Calculated properties

r²SCAN predicts that LaCo6Ge4 [P-6m2] has a plasma energy ħω_p of 1.28 eV, a Fermi velocity vF (rms) of 1.38 ×10⁵ m/s, a figure of merit ρ0λ of 45.4 ×10⁻¹⁶ Ω m², a smallest principal plasma frequency of 1.19 eV, a max. plasma freq. of 1.45 eV and a product of bulk resistivity and mean free path (ρ0λ) along the optimal axis of 40.2 ×10⁻¹⁶ Ω m². r²SCAN gives Ag4La [I4/mmm, no. 139] a plasma energy ħω_p of 4.87 eV, a Fermi velocity vF (rms) of 7.09 ×10⁵ m/s, a figure of merit ρ0λ of 15.5 ×10⁻¹⁶ Ω m², a smallest principal plasma frequency of 4.30 eV, a max. plasma freq. of 5.13 eV and a product of bulk resistivity and mean free path (ρ0λ) along the optimal axis of 14.3 ×10⁻¹⁶ Ω m².